{"compound": "CaIn2TiO6", "space_group": "R3", "method": "r2SCAN meta-GGA", "volume of the conventional unit cell (hexagonal axes) [Å³]": 368.7, "number of formula units Z": 3}
{"compound": "Pt2CdGa2", "space_group": "P-3m1", "method": "DFT (PBEsol)", "unit cell volume (5 atoms) [Å³]": 86.92, "volume per atom [Å³]": 17.38}
{"compound": "TlYGeCl6", "space_group": "P312", "method": "r2SCAN+rVV10", "unit-cell volume [Å³]": 274.1, "number of formula units Z": 1}
{"compound": "Pb6S3SeTe2", "space_group": "P3m1", "method": "PET-OMat-S (machine-learned potential)", "remark": "doubtful: it relaxed to a cell whose proportions differ from the given one's by over 8%", "unit-cell volume (12 atoms) [Å³]": 461.6}
{"compound": "AgAlS2", "space_group": "P3m1", "method": "HSE06 hybrid DFT", "cell volume [Å³]": 73.42, "number of atoms in the cell": 4}
{"compound": "B3As3N8", "space_group": "Pm", "method": "PET-OMat-S+D3(BJ) (machine-learned potential)", "cell volume V [Å³]": 137.3, "number of atoms in the cell": 14}
{"compound": "Sn6SiO8", "space_group": "F-43m", "method": "optB86b-vdW+U", "volume of the unit cell [Å³]": 1103, "number of formula units Z": 4, "volume per atom [Å³]": 18.38}
{"compound": "Ba2SrBiO6", "space_group": "P21/c", "method": "r2SCAN meta-GGA", "cell volume (Z = 2) [Å³]": 346.0}